CaZnP in C2/m
functional: r2SCAN+rVV10
volume: 20.9 Å³/atom

TiPt₆Sn in P4/mmm
functional: r²SCAN
shear modulus: 81 GPa
Young's modulus: 218 GPa

HfSnO₄ in Pmma
functional: HSE06
calculated least direct gap: 3.63 eV
calculated band gap with spin-orbit coupling: 3.63 eV
density: 8.12 g/cm³
energy above competing phases: 20 meV/atom

Sr₃PCl₃ in Pm3̄m
functional: HSE06
calculated band gap: 2.47 eV

Cu₂SiTe₃ in Cc
functional: r2SCAN+rVV10 and r2SCAN
remark: signs depend on the cell's orientation
piezoelectric strain coefficient (d31): -0.8 pC/N
piezoelectric strain coefficient (d32): -1.2 pC/N
piezoelectric strain coefficient (d33): 2.9 pC/N
piezoelectric strain coefficient (d35): -0.6 pC/N

TaMnRuPt in Pmmm
functional: r²SCAN
quadrupole coupling size (Mn): 3.94 MHz
highest NQR line (Mn): 1.13 MHz
field gradient Vzz (Ru): -4.38 ×10²¹ V/m²
field gradient's asymmetry (Ru): 0.68
quadrupole coupling size (Ru): 48.7 MHz
highest NQR line (Ru): 13.6 MHz

CsV2O5 in P21/c
functional: r2SCAN+U
energy above hull: 0.0 meV/atom
density: 3.79 g/cm³
expt.: density 3.87 g/cm³ (monoclinic)

Pnma Co2Si(001) on P63/mmc MoSe2(0001)
functional: r2SCAN+rVV10
remark: this method failed a lab check: work of separation
work of separation: 0.81 J/m²